DFT results

| Crystal | Symmetry | Method | Nearest-neighbour C–H distance [angstrom] | Nearest-neighbour C–O distance [angstrom] | Nearest-neighbour C–N distance [angstrom] | Nearest-neighbour spacing d(C–C) [angstrom] | Nearest-neighbour C–S distance [angstrom] |
|---|---|---|---|---|---|---|---|
| C18H10N2O2S2 | Cc | r2SCAN+rVV10 | 1.08 | 1.22 | 1.34 | 1.39 | 1.74 |